DFT results

When Hf$_{3}$GeO$_{8}$ [No. 25] is calculated with GGA-PBEsol, the unit-cell volume (12 atoms) is 128.5 Å³. We ran r²SCAN+rVV10 on Sn$_{5}$Te$_{4}$ [No. 164] and found that its unit-cell volume is 843.8 Å³, its number of formula units Z is 3 and its volume per atom is 31.25 Å³.